We ran r2SCAN on TaRu5Si4 [P4/mmm] (-0.75% biaxial strain parallel to (110)) and found that its out-of-plane strain ε_⊥ for the (110) orientation is 0.786 %.